First-principles data

When cubic Y$_3$ScIn$_4$ (space group #229) is calculated with r2SCAN, the average volume per atom is 26 Å³ per atom.